Calculated properties

When Ru5ZnSi4 (P4/mmm, tetragonal) is calculated with DFT-r2SCAN, the mean Bader effective charge Q_B of Ru is -0.78 e, the mean Bader effective charge Q_B of Zn is 0.36 e and the mean Bader effective charge Q_B of Si is 0.88 e.
We ran DFT-r2SCAN on WO3 (P2_1/c, monoclinic) and found that its electron effective mass along [010] is 0.41 mₑ, its m_e* (⊥ bc) is 0.69 mₑ and its m_e*[001] is 11 mₑ.